r²SCAN+rVV10 with HSE06 band edges gives MoSTe on HfSeS (remark: unreliable, as it has next to no gap; this method failed a lab check: barrier for holes) a hole barrier from the lower sheet into the upper of -1.24 eV.
r²SCAN+rVV10 with HSE06 band edges gives a Mg(OH)2/PtSeS van der Waals heterostructure (remark: this method failed a lab check: barrier for holes) a hole barrier from the lower sheet into the upper of -0.911 eV.
r²SCAN+rVV10 with HSE06 band edges gives a PtSeTe/InSe van der Waals heterostructure (remark: this method failed a lab check: barrier for holes) a hole barrier from the lower sheet into the upper of -1.57 eV.
r²SCAN+rVV10 with HSE06 band edges predicts that WTe2 on WS2 (remark: this method failed a lab check: barrier for holes) has a hole barrier from the lower sheet into the upper of -1.092 eV.
r²SCAN+rVV10 with HSE06 band edges predicts that a LaOCl/GaGeTe van der Waals heterostructure (remark: this method failed a lab check: barrier for holes) has a hole barrier from the lower sheet into the upper of 2.77 eV.
r²SCAN+rVV10 with HSE06 band edges predicts that SnS on PtS2 (remark: this method failed a lab check: barrier for holes) has a hole barrier from the lower sheet into the upper of -1.42 eV.